HISS run on Mn4AgC2As (P-6m2, #187) (remark: doubtful) finished: unit-cell volume (Z = 1) = 114.7 Å³, volume per atom = 14.33 Å³
PET-MAD-S 1.6 (machine-learned potential) run on NaNbS2 (P63/mmc, #194) finished: unit-cell volume = 142.9 Å³, number of formula units Z = 2
r²SCAN run on Y9In3N2 (P-3m1, #164) finished: unit-cell volume (14 atoms) = 340.9 Å³
r²SCAN run on Rh4InAs3 (Imm2, #44) finished: unit-cell volume (16 atoms) = 262.6 Å³, volume per atom = 16.41 Å³
RPBE run on ScAlN2 (P-4m2, #115) finished: unit-cell volume = 50.83 Å³, number of formula units Z = 1
GFN1-xTB (tight binding) run on WMoS4 (R3m, #160) (remark: doubtful: it relaxed to a cell whose proportions differ from the given one's by over 8%) finished: unit-cell volume (hexagonal axes) = 308.7 Å³, number of formula units Z = 3, volume per atom = 17.15 Å³
GGA-PBEsol run on La2Pd3CuSi4 (P-4m2, #115) finished: unit-cell volume = 176.5 Å³, number of formula units Z = 1
GGA-PBE run on RhCo2 (P-3m1, #164) finished: unit-cell volume = 36.73 Å³, number of atoms in the cell = 3